Al5 In1 P6 (space group #146); PET-OMat-S (machine-learned potential); volume of the unit cell (hexagonal axes, Z = 3) 780.8 Å³
Cs2RbBiF6 (space group Fm-3m); PET-MAD-S 1.6 (machine-learned potential); volume of the unit cell 942.0 Å³; number of atoms in the cell 40
AgCoTeO6 (space group Cc); r2SCAN+U; volume of the unit cell 417.6 Å³; number of atoms in the cell 36
As1 Ga1 S4 (space group #82); r2SCAN meta-GGA; volume of the unit cell (12 atoms) 290.9 Å³
CaLa2TiO6 (space group P21/c); r2SCAN meta-GGA; volume of the unit cell (20 atoms) 271.6 Å³; volume per atom 13.58 Å³
CrTiCN (space group Cm); DFT (PBEsol); volume of the unit cell (Z = 2) 71.74 Å³
BaB6 (space group Pm-3m); PET-OMat-S (machine-learned potential); volume of the unit cell (7 atoms) 78.15 Å³
MgZnPt3Si (space group R3m); r2SCAN meta-GGA; volume of the unit cell (hexagonal axes) 282.7 Å³; number of formula units Z 3; volume per atom 15.70 Å³
NiZr4S8 (space group C2/m); r2SCAN meta-GGA; volume of the unit cell (Z = 2) 530.4 Å³
Ga1 Ni8 Si2 (space group #12); r2SCAN meta-GGA; volume of the unit cell (Z = 2) 238.5 Å³; volume per atom 10.84 Å³
Co6 Hf1 Sn1 (space group #123); DFT (PBEsol); volume of the unit cell 99.08 Å³; number of formula units Z 1; volume per atom 12.38 Å³
F6 Hf5 O7 (space group #51); HSE06 hybrid DFT; volume of the unit cell (36 atoms) 491.8 Å³; volume per atom 13.66 Å³
In1 O3 Sc1 (space group #221); r2SCAN meta-GGA; volume of the unit cell (5 atoms) 65.06 Å³
cubic cesium manganese fluoride; r2SCAN+U; volume of the unit cell 81.35 Å³; number of formula units Z 1
Co3Sn2S2 (space group R-3m); DFT (PBE); volume of the unit cell (hexagonal axes) 331.0 Å³; number of formula units Z 3; volume per atom 15.76 Å³
Ge2 O6 Ta1 Ti1 (space group #225); DFT (PBE); volume of the unit cell (40 atoms) 496.0 Å³